Computed values

At the HSE06 level, oxygen in an interstitial position paired with a substitutional fluorine impurity at the carbon site in 4H-SiC (remark: at or just beyond a band edge in HSE06) shows a (0/-) defect level above the top of the valence band of 3.15 eV and a (0/-) defect level below the bottom of the conduction band of -0.01 eV.
According to DD-RSH-CAM, hydrogen in an interstitial position in tetragonal Hf3SiO8 [I-42m, no. 121] has a (+/-) defect level above the top of the valence band of 5.06 eV and a (+/-) defect level below the bottom of the conduction band of 2.45 eV.
According to r2SCAN with HSE06 band edges, a missing arsenic atom in tetragonal Ga2ZnSiAs4 [I-42m, no. 121] has a (+/0) defect level above the top of the valence band of 0.65 eV, a (+/0) defect level below the bottom of the conduction band of 1.03 eV, a (0/-) defect level above the top of the valence band of 0.82 eV, a (0/-) defect level below the bottom of the conduction band of 0.86 eV, a (-/2-) defect level above the top of the valence band of 1.15 eV and a (-/2-) defect level below the bottom of the conduction band of 0.53 eV.
At the HSE06 level, a substitutional niobium impurity at the hafnium site paired with a substitutional carbon impurity at the oxygen site in m-HfO2 (remark: C_O–Nb_Hf(+5) may not be converged) shows a (5+/4+) defect level above the top of the valence band of 2.16 eV and a (5+/4+) defect level below the bottom of the conduction band of 3.53 eV.
According to HSE06, As on Si's site next to a vacancy of Ge in zinc-blende SiGe [F-43m] (an ordered alloy) (remark: As_Si–v_Ge(-2) can rearrange into a lower defect; As_Si–v_Ge(-3) can rearrange into a lower defect; at or just beyond a band edge in HSE06) has a (2-/3-) defect level above the top of the valence band of 1.17 eV and a (2-/3-) defect level below the bottom of the conduction band of -0.07 eV.
At the HSE06 level, a missing oxygen atom in triclinic Hf2ON2 [P1, no. 1] (1a (0.52, 0.99, 0.7)) (remark: further charges may be stable) shows a (2+/+) defect level above the top of the valence band of 1.80 eV, a (2+/+) defect level below the bottom of the conduction band of 1.36 eV, a (+/0) defect level above the top of the valence band of 2.20 eV and a (+/0) defect level below the bottom of the conduction band of 0.97 eV.
At the HSE06 level, ruthenium in an interstitial position in hexagonal GaN (remark: further charges may be stable) shows a (3+/2+) defect level above the top of the valence band of 0.03 eV, a (3+/2+) defect level below the bottom of the conduction band of 3.17 eV, a (2+/0) defect level above the top of the valence band of 2.63 eV and a (2+/0) defect level below the bottom of the conduction band of 0.56 eV.
According to r2SCAN with HSE06 band edges, H vacancy in CaB12H12 [C2/c] (site 8f at 0.23 0.46 0.4) (remark: further charges may be stable) has a (+/0) defect level above the top of the valence band of 2.61 eV, a (+/0) defect level below the bottom of the conduction band of 3.77 eV, a (0/-) defect level above the top of the valence band of 5.01 eV and a (0/-) defect level below the bottom of the conduction band of 1.37 eV.
According to DD-RSH-CAM, a substitutional nitrogen impurity at the sulfur site in monoclinic AsSF [P21/m, no. 11] (remark: further charges may be stable) has a (0/-) defect level above the top of the valence band of 1.94 eV and a (0/-) defect level below the bottom of the conduction band of 2.30 eV.
According to r2SCAN with HSE06 band edges, a substitutional cobalt impurity at the tantalum site in double perovskite TaInBa2O6 has a (-/2-) defect level above the top of the valence band of 2.38 eV, a (-/2-) defect level below the bottom of the conduction band of 3.50 eV, a (2-/3-) defect level above the top of the valence band of 3.42 eV, a (2-/3-) defect level below the bottom of the conduction band of 2.46 eV and a (3-/4-) defect level above the top of the valence band of 5.70 eV.
At the HSE06 level, a substitutional indium impurity at the zinc site in B3 ZnO (remark: further charges may be stable) shows a (+/0) defect level above the top of the valence band of 2.37 eV and a (+/0) defect level below the bottom of the conduction band of 0.03 eV. In the lab, ZnO (P63mc) shows a defect level below the conduction band of 63.2 meV (for In, donor, Zn site) and a defect level below the conduction band of 63.2 meV (for In, donor, In on Zn site, photoluminescence).
At the HSE06 level, hydrogen in an interstitial position in trigonal AlGeO3 [P-31m, no. 162] shows a (+/-) defect level above the top of the valence band of 3.71 eV and a (+/-) defect level below the bottom of the conduction band of 1.32 eV.
According to HSE06, a missing oxygen atom in amorphous Nb28.57O71.43 (averaged over sites) (remark: this method failed its lab check; a learned potential made the glass; the carrier often lies away from the defect) has a (+/0) defect level above the top of the valence band of 3.65 eV and a (+/0) defect level below the bottom of the conduction band of 0.66 eV.
At the r2SCAN with HSE06 band edges level, sodium on the lutetium site in orthorhombic Na2LuMoO8P [Ibca, no. 73] (remark: further charges may be stable) shows a (-/2-) defect level above the top of the valence band of 2.33 eV and a (-/2-) defect level below the bottom of the conduction band of 3.38 eV.
According to r2SCAN with HSE06 band edges, a substitutional antimony impurity at the silicon site in sinoite (Si2ON2) (remark: further charges may be stable) has a (0/-) defect level above the top of the valence band of 3.57 eV, a (0/-) defect level below the bottom of the conduction band of 3.04 eV, a (-/3-) defect level above the top of the valence band of 5.71 eV and a (-/3-) defect level below the bottom of the conduction band of 0.90 eV.
According to r2SCAN+rVV10 with HSE06 band edges, a missing tellurium atom in zinc-blende CdTe [F-43m, no. 216] (remark: further charges may be stable) has a (2+/0) defect level above the top of the valence band of 0.79 eV and a (2+/0) defect level below the bottom of the conduction band of 0.78 eV.
According to HSE06, La on Ta's site in LaTa3O9 [Pnma] (site 8d at 0.22 0.0 0.28) has a (2+/2-) defect level above the top of the valence band of 1.22 eV and a (2+/2-) defect level below the bottom of the conduction band of 3.07 eV.
At the r2SCAN+rVV10 with HSE06 band edges level, a substitutional fluorine impurity at the tellurium site in monoclinic ordered Cd0.5Zn0.5Te [Cm, no. 8] (2a (0.68, 0, 0.53)) shows a (+/-) defect level above the top of the valence band of 0.94 eV and a (+/-) defect level below the bottom of the conduction band of 0.90 eV.
According to HSE06, a substitutional oxygen impurity at the phosphorus site in tetragonal In2AgPSe2 [I-4m2, no. 119] has a (+/0) defect level above the top of the valence band of 0.78 eV and a (+/0) defect level below the bottom of the conduction band of 0.07 eV.
At the r2SCAN+rVV10 with HSE06 band edges level, a substitutional nitrogen impurity at the sulfur site in orthorhombic ordered MgTe0.75S0.25 [Pmn21, no. 31] (remark: further charges may be stable) shows a (0/-) defect level above the top of the valence band of 0.77 eV and a (0/-) defect level below the bottom of the conduction band of 2.57 eV.
According to HSE06, a missing phosphorus atom in orthorhombic MgCaBaAsP [Cmc21, no. 36] (remark: further charges may be stable) has a (2+/+) defect level above the top of the valence band of 0.20 eV, a (2+/+) defect level below the bottom of the conduction band of 1.11 eV, a (+/0) defect level above the top of the valence band of 1.29 eV and a (+/0) defect level below the bottom of the conduction band of 0.02 eV.
According to r2SCAN+rVV10 with HSE06 band edges, thallium on the copper site in monoclinic Ta2Cu3Tl3S8 [C2, no. 5] (4c (0.13, 0.25, 0.68)) (remark: further charges may be stable) has a (2+/0) defect level above the top of the valence band of 0.36 eV and a (2+/0) defect level below the bottom of the conduction band of 2.26 eV.
At the DD-RSH-CAM level, tantalum on the silicon site in hexagonal Ta6Sr3Si4O26 [P-62m, no. 189] (remark: further charges may be stable) shows a (+/0) defect level above the top of the valence band of 6.03 eV and a (+/0) defect level below the bottom of the conduction band of 0.34 eV.
At the r2SCAN+rVV10 with HSE06 band edges level, antimony on the copper site in rhombohedral CuSbS3 [R-3, no. 148] (remark: further charges may be stable) shows a (2+/+) defect level above the top of the valence band of 0.83 eV, a (2+/+) defect level below the bottom of the conduction band of 0.04 eV, a (+/0) defect level above the top of the valence band of 0.86 eV and a (+/0) defect level below the bottom of the conduction band of 0.01 eV.
According to r2SCAN+rVV10 with HSE06 band edges, hydrogen in an interstitial position in wurtzite InSb has a (+/0) defect level above the top of the valence band of 0.37 eV and a (+/0) defect level below the bottom of the conduction band of 0.00 eV.
At the DD-RSH-CAM level, a substitutional phosphorus impurity at the silicon site in orthorhombic ZnSiN2 shows a (+/0) defect level above the top of the valence band of 5.44 eV and a (+/0) defect level below the bottom of the conduction band of 0.05 eV.
At the PBE0 level, La on Hf's site next to Sc on Hf's site in HfZrO4 [Pc] (an ordered alloy) (remark: the host may rearrange around La_Hf–Sc_Hf(0)) shows a (0/2-) defect level above the top of the valence band of 1.69 eV.
At the r2SCAN level, a substitutional niobium impurity at the aluminum site in amorphous Al50N50 (averaged over sites) (remark: the same calculation in HSE06 failed its lab check in oxides; a learned potential made the glass) shows a (2+/+) defect level above the top of the valence band of 1.08 eV, a (+/0) defect level above the top of the valence band of 1.95 eV and a (0/-) defect level above the top of the valence band of 2.72 eV.
At the HSE06 level, chlorine on the oxygen site in orthorhombic BaNO3Cl [Pnma, no. 62] (crystallographic site 8d, x/a = 0.07, y/b = 0.55, z/c = 0.35) (remark: further charges may be stable) shows a (+/0) defect level above the top of the valence band of 1.81 eV, a (+/0) defect level below the bottom of the conduction band of 3.08 eV, a (0/-) defect level above the top of the valence band of 2.39 eV and a (0/-) defect level below the bottom of the conduction band of 2.51 eV.
According to r2SCAN with HSE06 band edges, Be on B's site in CuBS2 [I-42d] has a (0/-) defect level above the top of the valence band of 0.13 eV and a (0/-) defect level below the bottom of the conduction band of 2.64 eV.
According to PBE0, a substitutional silicon impurity at the boron site in cubic BN has a (+/-) defect level above the top of the valence band of 6.11 eV.
At the HSE06 level, barium on the zirconium site in tetragonal Zr3Ba4O10 [I4/mmm, no. 139] (Wyckoff position 4e at (0, 0, 0.14)) shows a (0/2-) defect level above the top of the valence band of 1.88 eV and a (0/2-) defect level below the bottom of the conduction band of 2.81 eV.